[PET-OMat-S+D3(BJ) (machine-learned potential)] mercury zinc telluride HgZnTe2 [P-4m2]: unit cell volume = 126.0 Å³, number of formula units Z = 1
[r²SCAN] cadmium lead telluride Cd5PbTe6 [C2/m]: unit-cell volume (24 atoms) = 698.9 Å³, volume per atom = 29.12 Å³
[SevenNet-l3i5 (machine-learned potential)] ordered Hf0.5Zr0.25Ti0.25N [Pmmm]: unit cell volume = 90.80 Å³, number of atoms in the cell = 8
[MACE-MPA-0 (machine-learned potential)] CGe2Se6 [C222] (remark: doubtful: it relaxed to a cell whose proportions differ from the given one's by over 8%): unit-cell volume (18 atoms) = 591.8 Å³
[r²SCAN] zirconium germanide ZrGe3 [Cmcm]: unit cell volume (16 atoms) = 316.3 Å³
[PBEsol] Cd3In2N8P2Zn [P1]: volume of the unit cell = 204.6 Å³, number of formula units Z = 1
[r2SCAN+rVV10] C6H7ClO4S [P212121]: volume of the unit cell (76 atoms) = 770.6 Å³, volume per atom = 10.14 Å³
[PBEsol] TaAu6Al intermetallic [P4/mmm]: cell volume = 136.0 Å³, number of atoms in the cell = 8, volume per atom = 17.00 Å³
[r²SCAN] ordered Hf0.5Zr0.5IrCoIn [P-4m2]: cell volume V = 131.4 Å³, number of atoms in the cell = 8
[PET-OMat-S+D3(BJ) (machine-learned potential)] anatase O2Ti: cell volume = 137.9 Å³, number of atoms in the cell = 12, volume per atom = 11.49 Å³
[r²SCAN] ordered Ag2Mg0.875Hg0.125GeO4 [I-4]: unit-cell volume (128 atoms) = 1782 Å³
[LAK] B2 AlRu [Pm-3m]: unit-cell volume (Z = 1) = 27.27 Å³
[PET-OMat-S (machine-learned potential)] TiPt2Al intermetallic [P4/mmm]: cell volume V (Z = 1) = 60.23 Å³, volume per atom = 15.06 Å³
[r²SCAN] BaCu2EuF2Te2 [P4mm]: conventional cell volume = 172.9 Å³, number of atoms in the cell = 8
[LAK] α-BW: volume of the conventional unit cell = 168.5 Å³, number of atoms in the cell = 16, volume per atom = 10.53 Å³
[HSEsol] TiNbMoCu5 [P4/mmm]: unit cell volume = 105.3 Å³, number of atoms in the cell = 8
[r2SCAN+rVV10] titanium selenide TiSe3 [P21/m]: cell volume (8 atoms) = 174.4 Å³
[r²SCAN] Sr3PdCu intermetallic [P21/m]: unit cell volume (10 atoms) = 333.3 Å³, volume per atom = 33.33 Å³
[r²SCAN] potassium europium copper telluride KEuCu2Te4 [P4mm]: unit cell volume (Z = 1) = 220.8 Å³
[r2SCAN+D4] GaGe2Si15Te2 [P-3m1]: volume of the unit cell (80 atoms) = 1745 Å³
[Stillinger-Weber (force field)] Cd4S2Te3Zn [R3m]: unit cell volume (hexagonal axes) = 869.3 Å³, number of formula units Z = 3
[PBE+D3(BJ)] magnesium indium selenide MgIn2Se4 [R-3m]: unit cell volume (hexagonal axes) = 567.9 Å³, number of atoms in the cell = 21
[r2SCAN+rVV10] Ba4Pd3Cu3 [R3m]: unit-cell volume (hexagonal axes, 30 atoms) = 870.0 Å³, volume per atom = 29.00 Å³
[r2SCAN+rVV10] K5SnBi3 intermetallic [P21/c]: unit cell volume (Z = 4) = 1430 Å³